Simulation summary

Compound & Space group & Method & Wire-grid extinction ratio at 193 nm [dB] & Wire-grid transmittance at 193 nm [%] \\
\hline
Mg$_{5}$Au$_{4}$Bi & #123 & Meep, on r2SCAN & 8.0 & 22 \\
Cd$_{2}$Te$_{3}$Br$_{4}$ & #164 & Meep, on r2SCAN+D4 with the gap of HSE06 & 18.3 & 31 \\
BaY2S4 & Pnma & Meep, on r2SCAN with the gap of HSE06 & 36.9 & 23 \\
schafarzikite-type MgSb$_{2}$O$_{4}$ & - & Meep, on r2SCAN+rVV10 with the gap of HSE06 & 28.6 & 30 \\
Li$_{2}$IrIn$_{8}$ & #123 & Meep, on r2SCAN & 5.9 & 25 \\
Co$_{3}$Te$_{8}$ & #148 & Meep, on r2SCAN & 22.6 & 27 \\
Cu$_{2}$Sc$_{2}$O$_{5}$ & #33 & Meep, on r2SCAN+U with the gap of HSE06 & 12.8 & 46 \\
clinopyroxene CaCoSi$_{2}$O$_{6}$ & - & Meep, on r2SCAN+U with the gap of HSE06 & 1.8 & 86 \\